amorphous La₂Si₂O₇, chlorine replacing oxygen, site average at EF = Ev, μ values from the Cl₂ and O₂ molecules; HSE06 (remark: this method failed its lab check; a learned potential made the glass; the carrier often lies away from the defect); formation energy in charge state 0 4.05 eV; formation energy in charge state -1 8.08 eV
YNi2RuGa4 in R-3m; r2SCAN; principal component of the electric field gradient at the ruthenium site -2.22 ×10²¹ V/m²; ηQ(Ru) 0.00; Ru quadrupolar coupling constant CQ (absolute value) 24.7 MHz; highest NQR transition frequency for Ru 7.41 MHz
Hf₃ZrN₄ in #221; r2SCAN; cell volume per atom 12 Å³/atom
PdSe in P42/mbc, interstitial Pd, in the growth that favours it most; r2SCAN with HSE06 band edges (remark: further charges may be stable); formation energy for EF in the middle of the band gap 1.20 eV
RaBe(PO₄)F in #9; r2SCAN; mean Bader charge on radium atoms 1.76 e; mean Bader charge on beryllium atoms 1.77 e; mean Bader charge on phosphorus atoms 3.88 e; mean Bader charge on oxygen atoms -1.63 e; mean Bader charge on fluorine atoms -0.90 e
Ni₄RhGa₅ in #123; r2SCAN; interband ε2 averaged over 800–2500 nm 18
SrMg₄Ga₄ in #137; r2SCAN; unscreened Drude plasma energy 2.71 eV; minimum Drude plasma frequency over polarization directions 1.84 eV; energy of the lowest plasmon mode 12.02 eV; quasi-static Q_LSPR (−ε1/ε2) at 633 nm 0.18; solar absorptance of an opaque sample 35 %; visible transmittance T_vis at a film thickness of 10 nm 14 %
Hf₆Fe₁₆Si₇ in #225; r2SCAN; cell volume per atom 13 Å³/atom